Ca2(Se2O5)(SeO3) [P-1], Ca self-interstitial by DFT-HSE06 (remark: further charges may be stable) → transition level above valence band (+2/+1) 2.20 eV, transition level below conduction band (+2/+1) 2.73 eV, transition level above valence band (+1/0) 2.84 eV, transition level below conduction band (+1/0) 2.09 eV
Zn4V2O9 [P21], Zn self-interstitial by DFT-HSE06 → transition level above valence band (+2/+1) 2.43 eV, transition level below conduction band (+2/+1) 1.56 eV, transition level above valence band (+1/0) 2.64 eV, transition level below conduction band (+1/0) 1.35 eV
Li4WO5 [P-1], N on O's site, site 2i at 0.17 0.81 0.57 by DFT-HSE06 → transition level above valence band (+3/+2) 1.07 eV, transition level below conduction band (+3/+2) 3.99 eV
rock salt calcium sulphide [Fm-3m], substitutional P on the S site by r2SCAN with HSE06 band edges → transition level above valence band (+3/+1) 0.28 eV, transition level below conduction band (+3/+1) 3.14 eV, transition level above valence band (+1/0) 0.56 eV, transition level below conduction band (+1/0) 2.85 eV, transition level above valence band (0/-1) 1.42 eV, transition level below conduction band (0/-1) 1.99 eV
CuGaSeS [I212121], substitutional N on the Se site by r2SCAN with HSE06 band edges → transition level above valence band (0/-1) 0.06 eV, transition level below conduction band (0/-1) 1.68 eV
monoclinic ZrO2 [P21/c], Al on Zr's site next to N on O's site by PBE0 (remark: Al_Zr–N_O(+6) has rearranged away from the named sites; Al_Zr–N_O(+6) may not be converged; Al_Zr–N_O(+4) has rearranged away from the named sites) → transition level above valence band (+6/+4) 1.22 eV
GST124 [R3m], substitutional F on the Te site, 3a (0, 0, 0.44) by r2SCAN+rVV10 with HSE06 band edges (remark: further charges may be stable) → transition level above valence band (+1/-1) 0.06 eV, transition level below conduction band (+1/-1) 0.34 eV
monoclinic gallium(III) oxide, substitutional Mg on the Ga site neighboring substitutional Fe on the Ga site by PBE0 → transition level above valence band (+1/0) 1.02 eV, transition level above valence band (0/-1) 1.56 eV
TlCuThSe3 [Cmcm], Sm on Th's site by r2SCAN+rVV10 with HSE06 band edges (remark: 4f levels left out) → transition level above valence band (0/-1) 0.03 eV, transition level below conduction band (0/-1) 2.23 eV
BaPbF6 [R-3], interstitial H by r2SCAN with HSE06 band edges → transition level above valence band (+1/-1) 4.19 eV, transition level below conduction band (+1/-1) 1.17 eV
SrP2 [P21/c], Ge on P's site, site 4e at 0.43 0.6 0.28 by DFT-HSE06 → transition level above valence band (+1/0) 0.18 eV, transition level below conduction band (+1/0) 1.27 eV, transition level above valence band (0/-1) 0.69 eV, transition level below conduction band (0/-1) 0.76 eV
beta-zinc diphosphate [C2/m], H interstitial defect by DFT-HSE06 → transition level above valence band (+1/-1) 4.06 eV, transition level below conduction band (+1/-1) 1.87 eV
calcium fluoride [Fm-3m], F self-interstitial neighboring substitutional La on the Ca site by DFT-HSE06 (remark: the host may rearrange around La_Ca–F_i(-1)) → transition level above valence band (0/-1) 9.06 eV, transition level below conduction band (0/-1) 0.40 eV
anhydrite (calcium sulphate), substitutional N on the O site, 8g site at (0.17, 0.51, 0.25) by DFT-HSE06 (remark: further charges may be stable) → transition level above valence band (0/-1) 3.09 eV, transition level below conduction band (0/-1) 5.00 eV
Sb2Te2S [R-3m], H interstitial defect by r2SCAN+rVV10 with HSE06 band edges → transition level above valence band (+1/0) 0.46 eV, transition level below conduction band (+1/0) 0.00 eV
amorphous SiO2, Fe on Si's site, mean over sites by DFT-HSE06 (remark: this method failed its lab check; a learned potential made the glass; HSE06 spreads holes too much in silica) → transition level above valence band (+1/0) 0.52 eV, transition level below conduction band (+1/0) 6.97 eV, transition level above valence band (0/-1) 2.42 eV, transition level below conduction band (0/-1) 5.07 eV, transition level above valence band (-1/-2) 6.96 eV, transition level below conduction band (-1/-2) 0.53 eV
beta-Si3N4 [P63/m], C on N's site next to interstitial O by DFT-HSE06 → transition level above valence band (+2/+1) 0.60 eV, transition level below conduction band (+2/+1) 5.17 eV, transition level above valence band (+1/0) 1.29 eV, transition level below conduction band (+1/0) 4.49 eV, transition level above valence band (0/-1) 1.43 eV, transition level below conduction band (0/-1) 4.35 eV
Ti3Sn7O20 [Cmmm], Sn vacancy, site 4l at 0 0.5 0.1 by r2SCAN with HSE06 band edges → transition level above valence band (+1/0) 1.33 eV, transition level below conduction band (+1/0) 2.38 eV, transition level above valence band (0/-1) 1.37 eV, transition level below conduction band (0/-1) 2.33 eV
CsAgHfTe3 [P21/m], F on Te's site, site 2e at 0.75 0.25 0.43 by r2SCAN+rVV10 with HSE06 band edges (remark: further charges may be stable) → transition level above valence band (+1/-1) 0.69 eV, transition level below conduction band (+1/-1) 0.09 eV
beta-calcium metasilicate [P-1], substitutional Li on the Ca site, atomic position 2i: 0.03, 0.25, 0.01 by DD-RSH-CAM (remark: further charges may be stable) → transition level above valence band (0/-1) 2.83 eV, transition level below conduction band (0/-1) 6.22 eV
Bi6SeO12 [R-3], O self-interstitial by r2SCAN with HSE06 band edges → transition level above valence band (+2/0) 0.76 eV, transition level below conduction band (+2/0) 2.27 eV, transition level above valence band (0/-1) 1.13 eV, transition level below conduction band (0/-1) 1.89 eV, transition level above valence band (-1/-2) 1.97 eV, transition level below conduction band (-1/-2) 1.05 eV
strontium stannate [Cmcm], Sn self-interstitial by DD-RSH-CAM (remark: further charges may be stable) → transition level above valence band (+4/+2) 2.63 eV, transition level below conduction band (+4/+2) 2.84 eV, transition level above valence band (+2/0) 4.95 eV, transition level below conduction band (+2/0) 0.52 eV
Ca6Sb2AsP [P21/c], C on As's site by DFT-HSE06 → transition level above valence band (+1/0) 0.23 eV, transition level below conduction band (+1/0) 1.46 eV, transition level above valence band (0/-1) 0.83 eV, transition level below conduction band (0/-1) 0.87 eV
BiSb3Se6 [P21/m], Se vacancy, 2e site (0.59, 0.25, 0.91) by DFT-HSE06 (remark: further charges may be stable) → transition level above valence band (+2/0) 0.71 eV, transition level below conduction band (+2/0) 0.12 eV